| formula | symmetry | method | remark | highest-frequency Γ mode without LO–TO splitting [cm-1] |
|---|---|---|---|---|
| orthorhombic Al<sub>2</sub>ZrO<sub>5</sub> (aluminum zirconium oxide) | #63 | rigid-ion Morse (force field) | without LO-TO splitting | 1025 |